Computed values

formula; space group; functional; remark; result
BaMgTi2O6; R3m; SevenNet-l3i5+D3(BJ) (machine-learned potential); -; "unit cell volume (hexagonal axes) 376.5 Å³; number of formula units Z 3"
Pd6Zn5As; Immm; DFT (r2SCAN); -; unit cell volume (24 atoms) 342.5 Å³
KAcCl4; Imma; hybrid DFT (HSE06); -; unit cell volume (Z = 8) 1511 Å³
Sn2Pb3GeTe6; P1; SevenNet-l3i5 (machine-learned potential); -; "unit cell volume 400.8 Å³; number of formula units Z 1; volume per atom 33.40 Å³"
VPd6In; P4/mmm; DFT (r2SCAN); -; "unit cell volume (8 atoms) 121.8 Å³; volume per atom 15.23 Å³"
Na2CaHfH8; I-4; DFT (r2SCAN); -; "unit cell volume 283.2 Å³; number of atoms in the cell 24"
ordered ZnAs1.75P0.25; P1; DFT-PBEsol; -; "unit cell volume 271.6 Å³; number of atoms in the cell 12; volume per atom 22.64 Å³"
InAlGaN3; Cm; PBEsol+D3(BJ); -; "unit cell volume 294.4 Å³; number of atoms in the cell 24"
SnGeSe2; P4/mmm; DFT-PBEsol; -; "unit cell volume 96.12 Å³; number of formula units Z 1; volume per atom 24.03 Å³"
RbNaZnBr4; P2_1/m; r²SCAN+rVV10; -; "unit cell volume 433.6 Å³; number of formula units Z 2; volume per atom 30.97 Å³"
InGeF7; P2_1; DFT (r2SCAN); -; "unit cell volume (18 atoms) 219.8 Å³; volume per atom 12.21 Å³"
SrHOI; Pnma; hybrid DFT (HSE06); -; "unit cell volume 362.0 Å³; number of formula units Z 4"
MnRh3Ga2; P2/m; SevenNet-l3i5 (machine-learned potential); doubtful: it relaxed to a cell whose proportions differ from the given one's by over 8%; unit cell volume (6 atoms) 83.84 Å³
TiSi3C4; Cm; hybrid DFT (HSE06); -; "unit cell volume (Z = 2) 175.2 Å³; volume per atom 10.95 Å³"
Zr2V3Ir; R-3m; DFT (r2SCAN); -; "unit cell volume (hexagonal axes) 297.1 Å³; number of formula units Z 3"
LaVO3; Pnma; r²SCAN+U; -; "unit cell volume 243.2 Å³; number of atoms in the cell 20"
Ag2MnF6; C2/m; r²SCAN+U; -; "unit cell volume 242.8 Å³; number of atoms in the cell 18"
wurtzite BAs; P63mc; DFT-PBEsol; -; "unit cell volume (4 atoms) 54.55 Å³; volume per atom 13.64 Å³"
NiO; Fm-3m; DFT (r2SCAN); -; "unit cell volume 72.16 Å³; number of formula units Z 4"
RhPd2Pt6; C2/m; DFT (r2SCAN); -; "unit cell volume 273.8 Å³; number of formula units Z 2"
rock-salt indium mononitride; -; RPBE; -; "unit cell volume 108.4 Å³; number of formula units Z 4"
ordered Sc0.75Al0.25N; Pm-3m; DFT (LDA); -; unit cell volume (8 atoms) 82.89 Å³
Hf6NiGa2; P-62m; DFT (r2SCAN); -; "unit cell volume 171.6 Å³; number of atoms in the cell 9"
Na3Ni7Al6O24; Amm2; DFT (r2SCAN); -; "unit cell volume 874.4 Å³; number of atoms in the cell 80; volume per atom 10.93 Å³"
SrGeSb; R3; DFT-PBEsol; -; unit cell volume (hexagonal axes, Z = 12) 1084 Å³
WMnB; Pnma; DFT (r2SCAN); -; "unit cell volume 127.6 Å³; number of formula units Z 4"
TiMoAgCu2; I4mm; rev-vdW-DF2; -; unit cell volume (10 atoms) 146.2 Å³
TiSi3O8; Pmmm; rigid-ion Morse (force field); -; "unit cell volume 106.3 Å³; number of formula units Z 1"
ordered Hf1.5Zr0.5N; Immm; DFT-PBE; -; "unit cell volume 377.6 Å³; number of atoms in the cell 24; volume per atom 15.73 Å³"
CoSiTe4; P-3m1; r²SCAN+rVV10; -; "unit cell volume 149.1 Å³; number of atoms in the cell 6"
Al3S2; R32; DFT (LDA); -; "unit cell volume (hexagonal axes) 350.3 Å³; number of atoms in the cell 15"
SmAuS2; R-3m; DFT (r2SCAN); -; "unit cell volume (hexagonal axes) 340.8 Å³; number of atoms in the cell 12"